| formula | symmetry | system | theory | remark | result |
|---|---|---|---|---|---|
| TeO2 glass | - | C_O | HSE06 hybrid DFT | this method missed its lab check; a learned potential made the glass; only 2 of 6 sites gave a value | standard deviation over sites of the vertical charge transition level above the VBM, charge 0 to +1 0.17 eV |
| Ta-Rh-Al compound TaRh2Al | P4/mmm, #123 | - | rev-vdW-DF2 | - | average volume per atom 14.5 Å³ per atom |